formula & space group & theory & result \\
\hline
LaYSb$_2$O$_8$ & I-4 & r2SCAN & electron DOS mass m$_{de}$ 0.46 m_e; N$_C$ (300 K) 7.8e+18 per cm³; energy of the next conduction band above the lowest one 1.92 eV; hole mass 5.5 m_e; density of states effective mass of holes 12 m_e; valence band effective density of states N$_v$ at 300 K 1e+21 per cm³ \\
FeAl$_2$ & Fddd & r2SCAN & electron DOS mass m$_{de}$ 1.3 m_e; N$_C$ (300 K) 3.9e+19 per cm³; energy of the next same-spin conduction band above the lowest conduction band 1.07 eV; hole mass 1.6 m_e; density of states effective mass of holes 4.3 m_e; valence band effective density of states N$_v$ at 300 K 2.2e+20 per cm³ \\
TlSrScCl$_6$ & P-31c & r²SCAN+rVV10 & electron DOS mass m$_{de}$ 5.3 m_e; N$_C$ (300 K) 3.1e+20 per cm³; energy of the next conduction band above the lowest one 0.01 eV; hole mass 0.88 m_e; density of states effective mass of holes 0.85 m_e; valence band effective density of states N$_v$ at 300 K 2e+19 per cm³ \\
Ag$_2$P$_2$O$_7$ & C2/c & r2SCAN & electron DOS mass m$_{de}$ 3.8 m_e; N$_C$ (300 K) 1.9e+20 per cm³; energy of the next same-spin conduction band above the lowest conduction band 0.12 eV; exchange splitting between the conduction band minima of the two spin channels 0.04 eV; hole mass 2.7 m_e; density of states effective mass of holes 3.5 m_e \\
AgScSi2O6 & C2/c & r2SCAN & electron DOS mass m$_{de}$ 0.50 m_e; N$_C$ (300 K) 8.8e+18 per cm³; energy of the next conduction band above the lowest one 1.14 eV; hole mass 6.5 m_e; density of states effective mass of holes 8.4 m_e; valence band effective density of states N$_v$ at 300 K 6.1e+20 per cm³ \\
skutterudite iridium triphosphide & Im-3 & r2SCAN & electron DOS mass m$_{de}$ 3.3 m_e; N$_C$ (300 K) 1.5e+20 per cm³; energy of the next conduction band above the lowest one 0.22 eV; hole mass 0.16 m_e; density of states effective mass of holes 0.15 m_e; valence band effective density of states N$_v$ at 300 K 1.5e+18 per cm³ \\
BaCaCrF$_7$ & P2$_1$/c & r²SCAN+U & electron DOS mass m$_{de}$ 5.0 m_e; N$_C$ (300 K) 2.8e+20 per cm³; energy of the next same-spin conduction band above the lowest conduction band 0.00 eV; exchange splitting between the conduction band minima of the two spin channels 0.95 eV; density of states effective mass of holes 28 m_e; valence band effective density of states N$_v$ at 300 K 3.7e+21 per cm³ \\
silver plumbite & C2/c & r2SCAN & electron DOS mass m$_{de}$ 0.56 m_e; N$_C$ (300 K) 1e+19 per cm³; energy of the next conduction band above the lowest one 0.58 eV; hole mass 1.1 m_e; density of states effective mass of holes 3.0 m_e; valence band effective density of states N$_v$ at 300 K 1.3e+20 per cm³ \\
KEu(SO4)F & P-1 & r2SCAN & electron DOS mass m$_{de}$ 0.35 m_e; N$_C$ (300 K) 5.2e+18 per cm³; energy of the next same-spin conduction band above the lowest conduction band 1.14 eV; exchange splitting between the conduction band minima of the two spin channels 0.21 eV; density of states effective mass of holes 32 m_e; valence band effective density of states N$_v$ at 300 K 4.5e+21 per cm³ \\
C$_{12}$H$_{16}$Cl$_2$N$_4$O$_5$ & P-1 & r²SCAN+rVV10 & electron DOS mass m$_{de}$ 6.8 m_e; N$_C$ (300 K) 4.4e+20 per cm³; energy of the next conduction band above the lowest one 0.03 eV; hole mass 5.4 m_e; density of states effective mass of holes 5.7 m_e; valence band effective density of states N$_v$ at 300 K 3.4e+20 per cm³ \\
phase Pi (Al$_3$Si$_2$O$_7$(OH)$_3$) & - & r2SCAN & electron DOS mass m$_{de}$ 0.43 m_e; N$_C$ (300 K) 7.1e+18 per cm³; energy of the next conduction band above the lowest one 2.55 eV; hole mass 4.5 m_e; density of states effective mass of holes 5.9 m_e; valence band effective density of states N$_v$ at 300 K 3.6e+20 per cm³ \\
Mg(XeF$_2$)$_2$(AsF$_6$)$_2$ & Pbam & r²SCAN+rVV10 & electron DOS mass m$_{de}$ 5.9 m_e; N$_C$ (300 K) 3.6e+20 per cm³; energy of the next conduction band above the lowest one 0.00 eV; hole mass 6.6 m_e; density of states effective mass of holes 12 m_e; valence band effective density of states N$_v$ at 300 K 9.8e+20 per cm³ \\
AgFe$_2$Mo$_3$O$_{12}$ & P-1 & r²SCAN+U & electron DOS mass m$_{de}$ 11 m_e; N$_C$ (300 K) 9.2e+20 per cm³; energy of the next same-spin conduction band above the lowest conduction band 0.00 eV; hole mass 40 m_e; density of states effective mass of holes 10 m_e; valence band effective density of states N$_v$ at 300 K 8.5e+20 per cm³ \\
IrPCl$_2$ & P3m1 & r²SCAN+rVV10 & electron DOS mass m$_{de}$ 1.1 m_e; N$_C$ (300 K) 2.9e+19 per cm³; energy of the next conduction band above the lowest one 0.85 eV; hole mass 3.1 m_e; density of states effective mass of holes 17 m_e; valence band effective density of states N$_v$ at 300 K 1.8e+21 per cm³ \\
C$_{19}$H$_{12}$O$_2$S$_2$ & C2/c & r²SCAN+rVV10 & electron DOS mass m$_{de}$ 4.4 m_e; N$_C$ (300 K) 2.3e+20 per cm³; energy of the next conduction band above the lowest one 0.00 eV; hole mass 6.7 m_e; density of states effective mass of holes 6.7 m_e; valence band effective density of states N$_v$ at 300 K 4.4e+20 per cm³ \\
RbMnICl$_2$ & P2$_1$/m & r²SCAN+U+rVV10 & electron DOS mass m$_{de}$ 7.2 m_e; N$_C$ (300 K) 4.8e+20 per cm³; energy of the next same-spin conduction band above the lowest conduction band 0.00 eV; hole mass 7.3 m_e; density of states effective mass of holes 5.8 m_e; valence band effective density of states N$_v$ at 300 K 3.5e+20 per cm³ \\
IrTe$_6$Br$_3$ & R-3c & r²SCAN+rVV10 & electron DOS mass m$_{de}$ 1.1 m_e; N$_C$ (300 K) 2.7e+19 per cm³; energy of the next conduction band above the lowest one 0.12 eV; hole mass 1.0 m_e; density of states effective mass of holes 1.6 m_e; valence band effective density of states N$_v$ at 300 K 5.2e+19 per cm³ \\
Cs$_2$InCrCl$_6$ & Fm-3m & r²SCAN+U+rVV10 & electron DOS mass m$_{de}$ 12 m_e; N$_C$ (300 K) 1.1e+21 per cm³; energy of the next same-spin conduction band above the lowest conduction band 0.00 eV; hole mass 0.36 m_e; density of states effective mass of holes 0.81 m_e; valence band effective density of states N$_v$ at 300 K 1.8e+19 per cm³ \\
Zn2AlAsO6 & C2/c & r2SCAN & electron DOS mass m$_{de}$ 0.32 m_e; N$_C$ (300 K) 4.5e+18 per cm³; energy of the next conduction band above the lowest one 2.18 eV; hole mass 3.1 m_e; density of states effective mass of holes 12 m_e; valence band effective density of states N$_v$ at 300 K 1.1e+21 per cm³ \\
CsTlSiSeS$_2$ & C2/m & r²SCAN+rVV10 & electron DOS mass m$_{de}$ 1.7 m_e; N$_C$ (300 K) 5.8e+19 per cm³; energy of the next conduction band above the lowest one 0.81 eV; hole mass 1.4 m_e; density of states effective mass of holes 4.0 m_e; valence band effective density of states N$_v$ at 300 K 2e+20 per cm³ \\
Hg$_2$SiS$_4$ & I-42m & r²SCAN+rVV10 & electron DOS mass m$_{de}$ 0.22 m_e; N$_C$ (300 K) 2.6e+18 per cm³; energy of the next conduction band above the lowest one 2.61 eV; hole mass 0.88 m_e; density of states effective mass of holes 1.7 m_e; valence band effective density of states N$_v$ at 300 K 5.4e+19 per cm³ \\
FeSeBr$_7$ & Pc & r²SCAN+U+rVV10 & electron DOS mass m$_{de}$ 3.8 m_e; N$_C$ (300 K) 1.8e+20 per cm³; energy of the next same-spin conduction band above the lowest conduction band 0.00 eV; hole mass 9.5 m_e; density of states effective mass of holes 9.6 m_e; valence band effective density of states N$_v$ at 300 K 7.4e+20 per cm³ \\
cobalt phosphosulfide & Pmn2$_1$ & r2SCAN & electron DOS mass m$_{de}$ 1.4 m_e; N$_C$ (300 K) 4.2e+19 per cm³; energy of the next conduction band above the lowest one 0.00 eV; hole mass 0.43 m_e; density of states effective mass of holes 0.68 m_e; valence band effective density of states N$_v$ at 300 K 1.4e+19 per cm³ \\
C$_{12}$H$_{24}$Br$_2$FeN$_{24}$O$_6$ & P-1 & r²SCAN+rVV10 & electron DOS mass m$_{de}$ 9.0 m_e; N$_C$ (300 K) 6.7e+20 per cm³; energy of the next conduction band above the lowest one 0.00 eV; hole mass 17 m_e; density of states effective mass of holes 8.7 m_e; valence band effective density of states N$_v$ at 300 K 6.5e+20 per cm³ \\